Calculated properties

Calculations on potassium tetrasilicate (K2Si4O9) (No. 19) with DFT (r2SCAN) yield a net magnetic moment μ of 0.00 μB/atom.

Calculations on TiOI (No. 59) (double counting: following, kelvin: 600) with PBEsol+DMFT at 600 K yield a magnetic-ion share of the DMFT DOS at the gap edge where that share is smaller (0 if gapless or if a wide band sets the gap) of 89 %.

With r2SCAN+U+rVV10, we obtain for CoReCl6 (No. 174) a net magnetic moment μ of 0.00 μB/atom.

With PBEsol, for the best-conducting or the mean polarisation, we obtain for Na3SrNiGe (No. 129) (wavelength: 633, thickness: 10) a lowest plasmon energy (best-conducting or mean polarization) of 5.35 eV.

Calculations on ThCr2Si2-type SrCo2P2 (No. 139) with DFT-PBE yield a net magnetic moment μ of 0.16 μB/atom.

Calculations on half-Heusler TiPdSn (F-43m) with hybrid DFT (HSE06) yield a calculated lowest direct bandgap of 1.67 eV.

With DFT (r2SCAN), we obtain for LiNiO2 (I41/amd) a theoretical density of 4.91 g/cm³, an energy relative to competing phases of 19 meV/atom, an E_coh of 4.51 eV atom⁻¹ and a DOS at the Fermi level of 0.16 per eV per atom. Experiment gives LiNiO2 (R-3m) a density of 4.8 g/cm³.

With DFT-PBE, we obtain for a neutral Ni vacancy in Ni2Zn3Si (Fd-3m) (24-atom cell, from the pure elements) a defect formation enthalpy ΔH_f of 1.43 eV.